DFT results

When RbCeSe$_2$ [R-3m] is calculated with WC (remark: other calculations of this phase find no net moment), the total spin moment is 1.0 μB per formula unit.
When H$_2$FeSeO$_5$ [C2/c] is calculated with RPBE+U (remark: other calculations of this phase find no net moment), the total spin moment is 4.00 μB per formula unit.
When BaSrErTaO6 [Cm] is calculated with r2SCAN+rVV10 (remark: 4f moments left out), the total spin moment is 0.00 μB per formula unit.
When Sr$_3$Co$_2$O$_5$Cl$_2$ [Immm] is calculated with PBE, the total spin moment is 0.00 μB per formula unit.
We ran PBEsol on CoPd$_7$ [Fm-3m] (remark: doubtful) and found that its total spin moment is 4.02 μB per formula unit.
When Na$_6$Ga$_5$As$_5$O$_3$ [R3m] is calculated with r2SCAN, the total spin moment is 0.00 μB per formula unit.
When shandite-type Ni$_3$Sn$_2$S$_2$ [R-3m] is calculated with r2SCAN, the total spin moment is 0.00 μB per formula unit.
When YBeCl [P-3m1] is calculated with r2SCAN+rVV10, the total spin moment is 0.00 μB per formula unit.
When LiScBr4 [P2/c] is calculated with r2SCAN+rVV10, the total spin moment is 0.00 μB per formula unit.
When TaIrB4 [Pmma] is calculated with r2SCAN, the total spin moment is 0.00 μB per formula unit.
When GdZnAsO [P4/nmm] is calculated with HSE06 (remark: other calculations of this phase find no net moment), the total spin moment is 7.0 μB per formula unit.
When K$_2$ZnBr$_4$ [P2$_1$] is calculated with r2SCAN+rVV10, the total spin moment is 0.00 μB per formula unit.
When Zr$_2$GeSeS$_4$ [P2$_1$/m] is calculated with r2SCAN, the total spin moment is 0.00 μB per formula unit.
When Li$_3$GaAs$_2$ [Cmce] is calculated with r2SCAN, the total spin moment is 0.00 μB per formula unit.
We ran r2SCAN+rVV10 on KInBr$_4$ [Pnna] and found that its total spin moment is 0.00 μB per formula unit.
When Heusler Pd$_2$MnAl is calculated with r2SCAN (remark: the magnetic order is undecided), the total spin moment is 4.37 μB per formula unit.
We ran HISS on MnCo$_2$Al$_3$ [Cmmm] (remark: not the ground state) and found that its total spin moment is 0.00 μB per formula unit.
We ran optB86b-vdW on Tl$_2$O [P-3m1] and found that its total spin moment is 0.00 μB per formula unit.
We ran HISS on γ′-Ni$_3$Al and found that its total spin moment is 1.19 μB per formula unit.
We ran PBEsol on UCo$_2$Ge$_2$ [I4/mmm] (remark: doubtful) and found that its total spin moment is 2.68 μB per formula unit.
When Na$_2$BaPb [Pmmn] is calculated with r2SCAN+rVV10, the total spin moment is 0.00 μB per formula unit.
When ScMoF$_6$ [P4/mmm] is calculated with PBE, the total spin moment is 0.00 μB per formula unit.
We ran HSE06 on PtFeCo6 [Cmmm] (remark: another spin order may be lower) and found that its total spin moment is 15.96 μB per formula unit.
We ran r2SCAN+rVV10 on KSnP [P6$_3$mc] and found that its total spin moment is 0.00 μB per formula unit.